Simulation summary

We ran r2SCAN+rVV10 on the (1 1 0) facet of PdTe₂O₅ [C2/c] (terminated by Te (out of TeO₂), with O, 2 O (out of TeO₂) and Te beneath) and found that its surface energy is 0.47 J m⁻². When Rb3KAg2P2 [Pm] is calculated with HSE06, the computed bandgap is 1.82 eV. We ran HSE06 on GaIn₃LiP₃TeS [C2] and found that its computed min. direct gap is 1.30 eV. When Pd₃B [Pnma] is calculated with r2SCAN, the mean onsite force constant of the palladium atoms is 151 N/m and the mean onsite force constant of the boron atoms is 108 N/m. When NaPdS₂O₈ [C2/m] is calculated with r2SCAN shifted to the HSE06 gap, the long-wavelength limit of the optical refractive index n∞ is 1.93, the ε∞ is 3.74, the real refractive index (589 nm) is 2.09, the long-wavelength birefringence is 0.191, the Δn(589 nm) is 0.267 and the direct absorption edge (α = 1 μm⁻¹) is 2.52 eV. When EuHfP₂O₈ [C2/m] is calculated with r2SCAN shifted to the HSE06 gap, the RI at 589 nm (along b) is 1.68, the index of refraction at 4° to the a-axis for a wavelength of 589 nm is 1.69 and the index of refraction at 589 nm almost perpendicular to the ab-plane is 1.78. When CaLa3Cu2 [Pmc21] is calculated with r2SCAN, the hyperbolic window width is 0.00 eV and the average interband ε₂ between 800 and 2500 nm is 41. We ran r2SCAN on ordered PbGe₀.₂₅Si₁.₇₅ [P3m1] and found that its theoretical density is 5.688 g/cm^3, its mean distance to the closest neighbouring atom is 2.516 Å, its unit-cell parameter a is 3.761 Å, its c-axis length is 26.17 Å and its mean Pb-site bond distance (CN = 4) is 3.221 Å. We ran r2SCAN+rVV10 on Ag₂CsCl₃ [Immm] and found that its average Bader volume of Cs is 36.9 Å^3, its average Bader volume of Ag is 21.6 Å^3 and its average Bader volume of Cl is 28.3 Å^3. We ran r2SCAN on Y4RhZn3 [P4/mmm] and found that its shortest Y–Rh distance is 2.99 Å and its shortest Y–Zn distance is 3.06 Å. When Al₂SiO₄F₂ [Pnma] is calculated with r2SCAN, the electron DOS effective mass is 0.46 m0, the electron effective density of states (Nc) at 300 K is 7.8e+18 cm⁻³, the energy offset of the second conduction band from the first is 1.85 eV, the hole effective mass is 2.9 m0, the hole DOS mass mdh is 3.3 m0 and the Nv at 300 K is 1.5e+20 cm⁻³. When ordered W₀.₂₅Mo₀.₇₅P₁.₅As₀.₅ [Cm] is calculated with PET-OMAD-S (machine-learned potential), the G_VRH is 105.5 GPa, the modulus of elasticity (Hill average) is 262.7 GPa, the isotropic Poisson ratio (VRH) is 0.245, the longitudinal wave velocity of the polycrystalline aggregate is 6.469 km/s, the vt (polycrystal) is 3.757 km/s and the Debye temperature from elastic constants is 503.8 K.